Calculated properties

- MgSnF6 in Fm-3m: r²SCAN volume of the conventional unit cell 487.3 Å³, number of atoms in the cell 32, volume per atom 15.23 Å³
- CaMg2As2 in C2/m, #12: DFT-LDA volume of the conventional unit cell 221.7 Å³, number of atoms in the cell 10
- TiRuO4 in P-421m, #113: r2SCAN+U volume of the conventional unit cell (Z = 2) 126.6 Å³
- Ir3Te5Se in Cm: GGA-PBE volume of the conventional unit cell 428.9 Å³, number of formula units Z 2
- ErCu4Zn in F-43m, #216: HSE volume of the conventional unit cell 357.4 Å³, number of formula units Z 4
- K2WBr6 in I4/m: r2SCAN+U volume of the conventional unit cell (18 atoms) 578.9 Å³
- VCr2 in Fd-3m, #227: GGA-PBEsol volume of the conventional unit cell (Z = 8) 291.4 Å³
- Mn3N in P-4m2: r²SCAN volume of the conventional unit cell 60.96 Å³, number of formula units Z 1
- HfMn2Al5 in I4/mmm, #139: r²SCAN volume of the conventional unit cell (Z = 2) 242.8 Å³, volume per atom 15.17 Å³
- HfSnO4 in Cmmm, #65: r²SCAN volume of the conventional unit cell 148.3 Å³, number of formula units Z 2
- Cs3BeF5 in I4/mcm: r²SCAN volume of the conventional unit cell 737.6 Å³, number of atoms in the cell 36
- SrRh3Sn2 in P6mm, #183: r²SCAN volume of the conventional unit cell (Z = 1) 122.5 Å³
- Ti2AlC in R-3m, #166: MS2 volume of the conventional unit cell (hexagonal axes, 12 atoms) 166.5 Å³
- SnSi3 in P3m1, #156: r²SCAN volume of the conventional unit cell 93.83 Å³, number of formula units Z 1, volume per atom 23.46 Å³
- Mg5Ga2 in Ibam, #72: r²SCAN volume of the conventional unit cell (28 atoms) 564.2 Å³, volume per atom 20.15 Å³
- Ag2HgSnS2TeSe in Cm, #8: MACE-MPA-0+D3(BJ) (machine-learned potential) volume of the conventional unit cell (16 atoms) 435.3 Å³
- K3Y2ScSe6 in C2/m: r2SCAN+rVV10 volume of the conventional unit cell (Z = 2) 662.6 Å³
- MgPd8Al2 in Immm, #71: r²SCAN volume of the conventional unit cell 331.5 Å³, number of atoms in the cell 22
- Sc2HfN in Immm, #71: SG4 volume of the conventional unit cell 141.1 Å³, number of atoms in the cell 8
- chalcopyrite LiInTe2: GGA-PBEsol volume of the conventional unit cell (Z = 4) 518.8 Å³
- HfTi3Si8 in Amm2, #38: GGA-PBEsol volume of the conventional unit cell 348.1 Å³, number of atoms in the cell 24, volume per atom 14.50 Å³
- Mn4Fe3Se8 in P-3m1, #164: r²SCAN volume of the conventional unit cell 291.0 Å³, number of formula units Z 1
- Ga8As7N in F-43m, #216: r2SCAN+rVV10 volume of the conventional unit cell 1337 Å³, number of atoms in the cell 64
- Cu2Ge2PBi3 in C2: PET-MAD-S 1.6 (machine-learned potential) volume of the conventional unit cell (Z = 2) 416.8 Å³, volume per atom 26.05 Å³